Calculated properties

compound & symmetry & functional & remark & result \\
\hline
hexagonal PrMgAu₂ & P6₃/mmc, #194 & r2SCAN & - & conventional cell volume 180.8 Å³; number of atoms in the cell 8; volume per atom 22.60 Å³ \\
orthorhombic CaY₁₄HfON₁₅ & Imm2, #44 & r2SCAN+rVV10 & - & conventional cell volume 913.9 Å³; number of atoms in the cell 64 \\
monoclinic Pb₃Si₄Ge₇ & Cm, #8 & PET-OMat-S (machine-learned potential) & - & conventional cell volume 733.5 Å³; number of formula units Z 2 \\
rock-salt NbC & Fm3̄m, #225 & MS2 & - & conventional cell volume (Z = 4) 89.12 Å³ \\
monoclinic Sc₄CN & P2/m, #10 & HSE06 & - & conventional cell volume 100.9 Å³; number of atoms in the cell 6; volume per atom 16.82 Å³ \\
YbBr2 & Pbcn & r2SCAN+rVV10 & - & conventional cell volume (Z = 4) 380.6 Å³ \\
rhombohedral Si₂CGe & R3m, #160 & WC & - & conventional cell volume (hexagonal axes) 180.6 Å³; number of formula units Z 3 \\
rhombohedral AuInSe₂ & R3̄m, #166 & r2SCAN & - & conventional cell volume (hexagonal axes, 12 atoms) 331.2 Å³ \\
orthorhombic SrCaHgP₂ & Cmc2₁, #36 & r2SCAN & - & conventional cell volume 497.2 Å³; number of formula units Z 4 \\
Ta3TiV2C6 & P4mm & OFR2 & - & conventional cell volume (Z = 1) 123.6 Å³ \\
In & I4/mmm & PBE & - & conventional cell volume 55.36 Å³; number of atoms in the cell 2; volume per atom 27.68 Å³ \\
monoclinic SiAs & - & HSE06+D3(BJ) & - & conventional cell volume 508.1 Å³; number of atoms in the cell 24 \\
tetragonal CrAgIn₈ & P4/nmm, #129 & r2SCAN & - & conventional cell volume 1906 Å³; number of atoms in the cell 80 \\
AgInS2 & R-3m & r2SCAN+rVV10 & - & conventional cell volume (hexagonal axes) 283.4 Å³; number of atoms in the cell 12 \\
monoclinic In₇GaAl₂P₆As₄ & C2, #5 & PBEsol & doubtful: it relaxed to a cell whose proportions differ from the given one's by over 8% & conventional cell volume 993.3 Å³; number of atoms in the cell 40 \\
tetragonal LiMgFe₄As₄ & P4mm, #99 & r2SCAN & - & conventional cell volume (Z = 1) 178.8 Å³ \\
rhombohedral CdInSbTe & R3m, #160 & r2SCAN & - & conventional cell volume (hexagonal axes, Z = 3) 423.6 Å³ \\
LaScO3 & P3m1 & LDA & - & conventional cell volume (5 atoms) 65.68 Å³ \\
tetragonal MgHgI₄ & P4̄m2, #115 & r2SCAN+rVV10 & - & conventional cell volume 240.9 Å³; number of formula units Z 1 \\
Pt2NbGe2 & I4/mmm & HSE06 & - & conventional cell volume (10 atoms) 164.8 Å³; volume per atom 16.48 Å³ \\
cubic Ba₂TiRuO₆ & Fm3̄m, #225 & PBE & - & conventional cell volume 523.5 Å³; number of atoms in the cell 40 \\
YRhSi3 & I4mm & r2SCAN & - & conventional cell volume (Z = 2) 168.5 Å³ \\
tetragonal Ni₂AuCuIn₈ & P422, #89 & HSE06 & - & conventional cell volume (12 atoms) 237.7 Å³; volume per atom 19.81 Å³ \\
orthorhombic RhNiCu₂ & Pmm2, #25 & PET-OMat-S (machine-learned potential) & - & conventional cell volume 48.98 Å³; number of formula units Z 1 \\
monoclinic CoIn₂ & C2/c, #15 & PBEsol & - & conventional cell volume (Z = 8) 422.8 Å³; volume per atom 17.62 Å³ \\
SnSi3O8 & C2 & r2SCAN & - & conventional cell volume (24 atoms) 386.1 Å³ \\
tetragonal Hf₅BN₄ & I4/m, #87 & r2SCAN & - & conventional cell volume (Z = 2) 240.8 Å³ \\
tetragonal Ba₅Tl₃O & P4/nmm, #129 & r2SCAN & - & conventional cell volume 667.1 Å³; number of atoms in the cell 18 \\
hexagonal ZrSe & P6₃/mmc, #194 & revPBE & - & conventional cell volume (4 atoms) 80.98 Å³; volume per atom 20.24 Å³ \\
tetragonal NbAu₂Co & P4/mmm, #123 & SevenNet-0 (machine-learned potential) & doubtful: it relaxed to a cell whose proportions differ from the given one's by over 8% & conventional cell volume (4 atoms) 64.77 Å³; volume per atom 16.19 Å³ \\
trigonal YScCu₂Ge₂ & P3̄m1, #164 & r2SCAN & - & conventional cell volume 106.3 Å³; number of formula units Z 1 \\
PdAgAl2 & P4/mmm & PBEsol & - & conventional cell volume 59.79 Å³; number of atoms in the cell 4 \\